Calculated properties

| compound | symmetry | theory | result |
|---|---|---|---|
| ScHS | P4$_2$mc | DFT (r2SCAN) | conventional cell volume 149.6 Å³; number of atoms in the cell 12 |
| Aurivillius-phase BaBi$_2$Nb$_2$O$_9$ | - | r2SCAN+D3(BJ) | conventional cell volume 379.2 Å³; number of atoms in the cell 28; volume per atom 13.54 Å³ |
| Ta$_3$VCo$_2$ | Fmm2 | hybrid DFT (HSE06) | conventional cell volume 349.1 Å³; number of atoms in the cell 24 |
| Tl$_2$TiF$_6$ | P$\bar{3}$m1 | PET-MAD-S 1.6 (machine-learned potential) | conventional cell volume (9 atoms) 144.5 Å³ |
| HfS$_3$ | P2$_1$/m | HSE06+D3 | conventional cell volume (Z = 2) 164.5 Å³; volume per atom 20.57 Å³ |
| Cu$_5$Al$_7$ | Amm2 | MACE-MPA-0 (machine-learned potential) | conventional cell volume 337.7 Å³; number of formula units Z 2; volume per atom 14.07 Å³ |
| HfNi$_2$Te$_3$ | C2/m | DFT (PBEsol) | conventional cell volume (Z = 4) 532.0 Å³; volume per atom 22.17 Å³ |
| CuAuSe | Pnma | r2SCAN+rVV10 | conventional cell volume (Z = 4) 227.6 Å³ |
| FeSn$_4$ | I4/mmm | HSE12s | conventional cell volume (10 atoms) 225.4 Å³ |
| Cs$_2$SrZn$_2$Se$_4$ | C2/m | DFT (PBEsol) | conventional cell volume (Z = 2) 539.6 Å³ |
| Cu | - | DFT (LDA) | conventional cell volume (4 atoms) 43.69 Å³ |
| ScTi8Cl18 | P2/m | r2SCAN+U+rVV10 | conventional cell volume 1238 Å³; number of formula units Z 2 |